Computed values

C1 Ga1 V2 [R3m, #160] by DFT-r2SCAN => V 3d PDOS at E_F (states/eV/V atom) 1.02, Ga 4s PDOS at E_F (states/eV/Ga atom) 0.006, Ga 4p PDOS at E_F (states/eV/Ga atom) 0.10, C 2p PDOS at E_F (states/eV/C atom) 0.038
K3CaIr2O9 [P63/mmc] by DFT-r2SCAN => Ca 3d PDOS at E_F (states/eV/Ca atom) 0.087, Ir 5d PDOS at E_F (states/eV/Ir atom) 0.99, O 2p PDOS at E_F (states/eV/O atom) 0.35
Ga2 Rh3 Ti3 [R3m, #160] by DFT-r2SCAN => Ti 3d PDOS at E_F (states/eV/Ti atom) 0.18, Rh 4d PDOS at E_F (states/eV/Rh atom) 0.15, Ga 4s PDOS at E_F (states/eV/Ga atom) 0.003, Ga 4p PDOS at E_F (states/eV/Ga atom) 0.070
B4 Ca2 Ir3 Rh3 [P2/m, #10] by DFT-r2SCAN => Ca 3d PDOS at E_F (states/eV/Ca atom) 0.11, Rh 4d PDOS at E_F (states/eV/Rh atom) 0.20, Ir 5d PDOS at E_F (states/eV/Ir atom) 0.16, B 2p PDOS at E_F (states/eV/B atom) 0.10
RbK2(CO3)2 [R-3m] by DFT-r2SCAN => C 2p PDOS at E_F (states/eV/C atom) 0.001, O 2p PDOS at E_F (states/eV/O atom) 0.93
Fe1 La2 N2 [I4/mmm, #139] by DFT-r2SCAN => La 5d PDOS at E_F (states/eV/La atom) 0.29, La 4f PDOS at E_F (states/eV/La atom) 0.044, Fe 3d PDOS at E_F (states/eV/Fe atom) 0.21, N 2p PDOS at E_F (states/eV/N atom) 0.041
Hf1 Rh1 Zn1 Zr1 [P4mm, #99] by DFT-r2SCAN => Hf 5d PDOS at E_F (states/eV/Hf atom) 0.57, Zr 4d PDOS at E_F (states/eV/Zr atom) 0.88, Rh 4d PDOS at E_F (states/eV/Rh atom) 0.50, Zn 3d PDOS at E_F (states/eV/Zn atom) 0.011
Ba4 La1 Nb3 O12 [Fmm2, #42] by DFT-r2SCAN => Ba 5d PDOS at E_F (states/eV/Ba atom) 0.035, La 5d PDOS at E_F (states/eV/La atom) 0.15, La 4f PDOS at E_F (states/eV/La atom) 0.017, Nb 4d PDOS at E_F (states/eV/Nb atom) 0.75, O 2p PDOS at E_F (states/eV/O atom) 0.037
Mg5 Pd4 Zn1 [P4/mmm, #123] by DFT-r2SCAN => Pd 4d PDOS at E_F (states/eV/Pd atom) 0.16, Zn 3d PDOS at E_F (states/eV/Zn atom) 0.003
Co1 Ir1 Mn1 Ta1 [Pmmm, #47] by DFT-r2SCAN => Ta 5d PDOS at E_F (states/eV/Ta atom) 0.71, Mn 3d PDOS at E_F (states/eV/Mn atom) 0.25, Co 3d PDOS at E_F (states/eV/Co atom) 0.18, Ir 5d PDOS at E_F (states/eV/Ir atom) 0.29
Co2 Hf1 Mg1 [P4/mmm, #123] by DFT-r2SCAN => Hf 5d PDOS at E_F (states/eV/Hf atom) 0.29, Co 3d PDOS at E_F (states/eV/Co atom) 0.18
Hf4 In5 Ir2 [P2/m, #10] by DFT-r2SCAN => Hf 5d PDOS at E_F (states/eV/Hf atom) 0.45, Ir 5d PDOS at E_F (states/eV/Ir atom) 0.41, In 5s PDOS at E_F (states/eV/In atom) 0.030, In 5p PDOS at E_F (states/eV/In atom) 0.17
Co1 Pd1 Ti1 [C2/m, #12] by DFT-r2SCAN => Ti 3d PDOS at E_F (states/eV/Ti atom) 0.92, Co 3d PDOS at E_F (states/eV/Co atom) 0.44, Pd 4d PDOS at E_F (states/eV/Pd atom) 0.22
Fe3 Ga1 Mn1 [P2_1/m, #11] by DFT-r2SCAN => Mn 3d PDOS at E_F (states/eV/Mn atom) 0.47, Fe 3d PDOS at E_F (states/eV/Fe atom) 0.53, Ga 4s PDOS at E_F (states/eV/Ga atom) 0.050, Ga 4p PDOS at E_F (states/eV/Ga atom) 0.25
Ca2 Cu1 N2 [I4/mmm, #139] by DFT-r2SCAN => Ca 3d PDOS at E_F (states/eV/Ca atom) 0.19, Cu 3d PDOS at E_F (states/eV/Cu atom) 0.61, N 2p PDOS at E_F (states/eV/N atom) 0.78
Co1 In1 Ni1 Zr1 [F-43m, #216] by DFT-r2SCAN => Zr 4d PDOS at E_F (states/eV/Zr atom) 0.36, Co 3d PDOS at E_F (states/eV/Co atom) 0.091, Ni 3d PDOS at E_F (states/eV/Ni atom) 0.19, In 5s PDOS at E_F (states/eV/In atom) 0.006, In 5p PDOS at E_F (states/eV/In atom) 0.13